Computed values

1. Cu₂Ni₅O₈ (I4/m): r2SCAN+U magnetization M 0.00 μ_B/atom
2. Tl₂BaNbBr₈ (P2/m): r2SCAN+rVV10 magnetization M 0.00 μ_B/atom
3. In₂Sn₄Te (P-3m1): r2SCAN magnetization M 0.00 μ_B/atom
4. BaAg₂Zn₃ (Cmcm): r2SCAN magnetization M 0.00 μ_B/atom
5. Cu₃Cr₄Te₈ (Imm2): r2SCAN magnetization M 0.76 μ_B/atom
6. Mn₂(SO₄)₃ (R-3): r2SCAN+U magnetization M 0.00 μ_B/atom
7. CoNiRh₁₄ (Amm2): r2SCAN magnetization M 0.00 μ_B/atom
8. VMnGaC (P6₃mc): OFR2 magnetization M 0.49 μ_B/atom
9. HoRh₃As₂ (C2/m): r2SCAN (remark: 4f moments left out) magnetization M 0.00 μ_B/atom
10. KYCoBr₆ (C2): r2SCAN+U+rVV10 magnetization M 0.00 μ_B/atom
11. MnMoCo₂Ni₄ (P4/mmm), 1 + 1 superlattice: PBEsol magnetization M 0.62 μ_B/atom
12. ScNbNi₂Sn₂ (R3m): r2SCAN magnetization M 0.00 μ_B/atom
13. Fe₃N₂ (I4/mmm): SCAN (remark: not the ground state) magnetization M 0.00 μ_B/atom
14. Mg₃Zr₅ (Cmmm): r2SCAN magnetization M 0.00 μ_B/atom
15. ZnNiTiO₄ (P4₁22): r2SCAN+U magnetization M 0.00 μ_B/atom
16. Li₃Nb₃MoRu₄Ge₄ (Cm): HSE06 magnetization M 0.00 μ_B/atom